Computed values

lithium hexafluorophosphate (#148)
functional: r²SCAN
unit cell volume (hexagonal axes): 256.6 Å³
number of atoms in the cell: 24

Ni3Rh5Ir (#157)
functional: AM05
unit cell volume: 113.1 Å³
number of formula units Z: 1
volume per atom: 12.57 Å³

LiSbS2 (P4/mmm)
functional: HSE06
volume of the unit cell: 78.60 Å³
number of atoms in the cell: 4

ZnCdO2 (#26)
functional: MACE-MPA-0+D3(BJ) (machine-learned potential)
cell volume V: 113.6 Å³
number of formula units Z: 2